r2SCAN+rVV10 with HSE06 band edges gives a substitutional carbon impurity at the phosphorus site in Zn2Sn2As3P in C2 a transition level ε(−/0) measured from the VBM of 0.02 eV and a transition level ε(−/0) measured down from the CBM of 0.95 eV.

r2SCAN+rVV10 gives In3SnBr5 in P2_12_12_1 a bulk modulus B0 of 21 GPa.

r2SCAN+rVV10 with HSE06 band edges predicts that a substitutional chlorine impurity at the sulfur site in Se2S in C2 has a 0–0 transition energy for hole capture starting from charge state -1 of 1.18 eV, a Franck–Condon shift for hole capture at charge -1 of 0.46 eV, a free-to-bound emission peak (radiative hole capture, initial q = -1) of 0.72 eV and a luminescence band width at 300 K for capture of a hole by the defect with charge -1 of 0.37 eV.

r2SCAN meta-GGA gives Hf5ZrN5 in C2/m a density of states at the Fermi energy of 0.30 per eV per atom.